Simulation summary

56.8ZrO$_{2}$–24.9TiO$_{2}$–9.5Ga$_{2}$O$_{3}$–8.9Al$_{2}$O$_{3}$ glass (mol%) | r2SCAN+rVV10 (remark: a learned potential made the glass; this method failed its lab check; its conductivities tend to be low) | Allen–Feldman thermal conductivity κ$_{AF}$ at 300 K 1.06 W/m-K | thermal diffusivity at 300 K 0.415 mm²/s
Fr$_{3}$ZnF$_{6}$ (Fm$\bar{3}$m, no. 225) | HSE | largest sphere-integrated Zn moment magnitude 0.27 Bohr magnetons | largest sphere-integrated F moment magnitude 0.18 Bohr magnetons
Ir$_{2}$Ta$_{9}$S$_{6}$ (P$\bar{6}$2m, no. 189) | r²SCAN | Ta–S nearest-neighbor distance 2.37 Å | Ir–Ta nearest-neighbor distance 2.59 Å
K$_{2}$PbCoCl$_{6}$ (P$\bar{1}$, no. 2) | r2SCAN+U+rVV10 | volume 27 Å³/atom
monoclinic ZrO2 (P21/c), La on Zr's site next to Sr on Zr's site | PBE0 (remark: the host may rearrange around La_Zr–Sr_Zr(0); the host may rearrange around La_Zr–Sr_Zr(-1)) | acceptor ionization energy (0/−) 1.20 eV
zinc borate phosphate (Zn$_{3}$(BO$_{3}$)(PO$_{4}$)) (Cm, no. 8), negative charge carriers (e⁻) | HSE06 with spin–orbit coupling | Seebeck coefficient S at T = 300 K and doping concentration 1e+18 cm⁻³ -390 μV/K | Seebeck coefficient S at T = 300 K and doping concentration 1e+19 cm⁻³ -201 μV/K | Seebeck coefficient S at T = 300 K and doping concentration 1e+20 cm⁻³ -62 μV/K
NbSi$_{5}$C$_{6}$ (P$\bar{4}$m2, no. 115) | PET-MAD-S 1.6 (machine-learned potential) | single-crystal elastic constant C44 113.9 GPa | ν$_{VRH}$ 0.251 | aggregate compressional wave velocity V$_{P}$ 9.533 km s⁻¹ | polycrystalline shear wave velocity 5.494 km s⁻¹ | θ$_{D}$^el 817.4 K
Li$_{2}$MnP$_{4}$O$_{12}$ (Pnma, no. 62) | r2SCAN+U | abs(C$_{Q}$) for Mn 29.5 MHz | position of the highest-frequency peak in the manganese NQR spectrum 7.95 MHz
TiSi$_{2}$ (010) [Cmcm]/Sb$_{2}$TeSe$_{2}$ (0001) [R3m] interface | r2SCAN+rVV10 (remark: this method failed a lab check: work of separation) | interface separation energy 1.34 J m⁻²
Ag$_{2}$RhF$_{8}$ (C2/m, no. 12) | r²SCAN | mean Ag spin magnetic moment including the spin polarization it induces 0.90 Bohr magnetons | mean Rh spin magnetic moment including the spin polarization it induces 1.1 Bohr magnetons
Au$_{2}$In$_{2}$Sb (P3m1, no. 156) | DFT-LDA | calculated energy gap 0.0 eV
CaInBr$_{3}$ (Cmcm, no. 63) | HSE | calculated minimum direct energy gap 4.03 eV | calculated band gap including spin-orbit coupling 3.71 eV
CuMnSbS4 (Imma) | r²SCAN | phonon contribution to the Helmholtz free energy (T = 50 K) 34 meV/atom | phonon contribution to the Helmholtz free energy (T = 100 K) 31 meV/atom | phonon contribution to the Helmholtz free energy (T = 200 K) 13 meV/atom | phonon contribution to the Helmholtz free energy (T = 298 K) -14 meV/atom | phonon contribution to the Helmholtz free energy (T = 600 K) -142 meV/atom | phonon contribution to the Helmholtz free energy (T = 1000 K) -370 meV/atom
tantalum dioxide (TaO$_{2}$) (I4$_{1}$/a, no. 88) | r²SCAN | Fröhlich polaron constant α of conduction electrons 0.699 | e⁻ polaron binding energy 40 meV | conduction-band polaron mass 0.72 m0 | averaged LO-phonon energy E$_{LO}$ 57 meV
silicon mononitride (SiN) (P$\bar{3}$m1, no. 164) | r²SCAN | volume 13 Å³/atom
Ca$_{4}$MgZnIn$_{2}$ (R$\bar{3}$m, no. 166) | r²SCAN | worst-axis resistivity scaling figure of merit ρ$_{0}$ × λ 19.6 ×10⁻¹⁶ Ω m²